{"compound": "Al1 Pt5 Sc2", "space_group": "Pbam, No. 55", "method": "r2SCAN meta-GGA", "nearest-neighbour Pt–Al distance [angstrom]": 2.60, "nearest-neighbour Sc–Pt distance [angstrom]": 2.74}
{"compound": "Hf1 Mg2 N6 Ta3", "space_group": "C2/m, No. 12", "method": "r2SCAN meta-GGA", "formation energy from the elements [eV atom⁻¹]": -1.39}
{"compound": "In2 Pt1 Sr1", "space_group": "Cmcm, No. 63", "method": "r2SCAN meta-GGA", "C11 [GPa]": 118, "C12 [GPa]": 42.9, "C13 [GPa]": 62.5, "C22 [GPa]": 73.0, "C23 [GPa]": 33.1, "C33 [GPa]": 97.0}
{"compound": "Ga1 In2 Se1 Te2", "space_group": "I4mm, No. 107", "system": "neutral Ga vacancy (V_{Ga}), 30-atom cell, chemical potentials of the pure elements", "method": "PET-OMat-S (machine-learned potential)", "formation energy [eV]": 0.26}
{"compound": "Pd2 Te3 Zr1", "space_group": "P21/m, No. 11", "method": "r²SCAN+rVV10", "unscreened intraband plasma energy [eV]": 2.52, "lowest bare plasma energy over all polarisations [eV]": 1.39, "lowest plasmon energy ħω_pl [eV]": 16.62, "solar absorptance at zero transmittance [%]": 58, "daylight transmission at 10 nm thickness [%]": 41, "width of the hyperbolic region [eV]": 0.00}
{"compound": "Ag1 Ga1 Pd4", "space_group": "Cmmm, No. 65", "method": "HSE06 hybrid DFT", "bulk elastic modulus [GPa]": 150}
{"compound": "B0.66Al0.24Ba0.1O1.45 glass", "method": "r2SCAN meta-GGA", "remark": "a learned potential made the glass", "static relative permittivity": 5.930}
{"compound": "pyrophanite (MnTiO3)", "system": "(10-14) facet", "method": "r²SCAN+U", "surface energy σ [J/m^2]": 0.98}
{"compound": "InTiSbO6", "space_group": "P-31c", "system": "electrons", "method": "r²SCAN with spin–orbit coupling", "Seebeck coefficient (1e+18 cm⁻³ doping, 300 K) [μV K⁻¹]": -519, "Seebeck coefficient (1e+19 cm⁻³ doping, 300 K) [μV K⁻¹]": -332, "Seebeck coefficient (1e+20 cm⁻³ doping, 300 K) [μV K⁻¹]": -198, "Seebeck coefficient (1e+21 cm⁻³ doping, 300 K) [μV K⁻¹]": -122}
{"compound": "amorphous Fe76Co13Zr11", "method": "r2SCAN meta-GGA", "remark": "a learned potential made the glass", "volumetric mass density [g/cc]": 7.646, "⟨CN⟩": 12.59, "bond length averaged over all bonds [angstrom]": 2.659, "energy of formation from the elements [eV atom⁻¹]": 0.055}
{"compound": "Np1 Pu1 S4 Tl2", "space_group": "P2/m, No. 10", "method": "r²SCAN+rVV10", "mh* along b [mₑ]": 0.39, "m*h,a [mₑ]": 3.7}
{"compound": "Cu5 Sb2 Th1", "space_group": "P21/m, No. 11", "system": "ISPIN = 1", "method": "r²SCAN+rVV10", "calculated electronic band gap [eV]": 0.00}
{"compound": "Co2 Nb2 Ti3", "space_group": "C2/m, No. 12", "method": "r2SCAN meta-GGA", "formation energy from the elements [eV atom⁻¹]": -0.11}
{"compound": "Cu2 Ga9 Sc3", "space_group": "Immm, No. 71", "method": "r2SCAN meta-GGA", "unscreened intraband plasma energy [eV]": 3.80, "lowest bare plasma energy over all polarisations [eV]": 3.24, "lowest plasmon energy ħω_pl [eV]": 14.81, "solar absorptance at zero transmittance [%]": 38, "daylight transmission at 10 nm thickness [%]": 15, "width of the hyperbolic region [eV]": 0.00}
{"compound": "Zr3VSe6", "space_group": "R-3", "method": "r2SCAN meta-GGA", "mean Zr Bader volume [Å^3]": 13.9, "mean V Bader volume [Å^3]": 11.7, "mean Se Bader volume [Å^3]": 29.3}
{"compound": "RbNbB2O6", "space_group": "Pmn21", "method": "r2SCAN meta-GGA", "remark": "signs depend on the cell's orientation", "piezoelectric coefficient d15 [pC/N]": 1.4, "piezoelectric coefficient d24 [pC/N]": -2.8, "piezoelectric coefficient d31 [pC/N]": 4.2, "piezoelectric coefficient d32 [pC/N]": 0.9, "piezoelectric coefficient d33 [pC/N]": -2.0}